Computed values

Compound & Space group & Functional & Result \\
\hline
NbB2 & I41/amd & DFT-PBE & cell volume V 111.1 Å³; number of atoms in the cell 12; volume per atom 9.260 Å³ \\
NaCrO$_2$ & I$\bar{4}$ & DFT-r2SCAN & unit cell volume 199.2 Å³; number of formula units Z 4 \\
TaF & P$\bar{1}$ & DFT-r2SCAN & cell volume 1133 Å³; number of formula units Z 36 \\
Ti$_4$TaFe$_5$ & P4/mmm & DFT-PBEsol & volume of the unit cell 127.0 Å³; number of formula units Z 1 \\
Sc$_3$MgIr$_4$ & R$\bar{3}$m & DFT-r2SCAN & unit cell volume (hexagonal axes, Z = 3) 386.2 Å³ \\
Sc2CuSiN4 & P-6m2 & PET-OMAD-S (machine-learned potential) & conventional cell volume 91.26 Å³; number of atoms in the cell 8 \\
Nb$_2$Se$_5$ & I4/mmm & DFT-PBE & unit-cell volume 563.7 Å³; number of atoms in the cell 14 \\
rock-salt GaAs & - & DFT-PBEsol & unit cell volume (Z = 4) 150.3 Å³ \\
Ta3O7F & Cmmm & r2SCAN+D4 & cell volume (Z = 2) 264.4 Å³ \\
B2 PdCu & - & AM05 & unit cell volume 25.87 Å³; number of atoms in the cell 2 \\
MnGaAl & Amm2 & DFT-r2SCAN & unit cell volume 195.2 Å³; number of atoms in the cell 12; volume per atom 16.27 Å³ \\
alpha2-Ti$_3$Ga & - & DFT-r2SCAN & cell volume 129.3 Å³; number of atoms in the cell 8 \\
rammelsbergite (NiAs$_2$) & Pnnm & DFT-r2SCAN & volume of the conventional unit cell (6 atoms) 97.56 Å³ \\
Li$_2$CoCl$_4$ & Cmmm & DFT-PBEsol & unit cell volume 253.5 Å³; number of atoms in the cell 14 \\
KClO$_3$ phase II & - & DFT-r2SCAN & conventional cell volume (hexagonal axes, Z = 3) 243.0 Å³; volume per atom 16.20 Å³ \\
V5Ru & P4/mmm & SevenNet-0 (machine-learned potential) & unit cell volume (6 atoms) 80.92 Å³ \\